Ca2MgZn4Al3 (P-4m2, No. 115); r2SCAN meta-GGA; resistivity–mean free path product along the worst axis: 13.8 ×10⁻¹⁶ Ω m²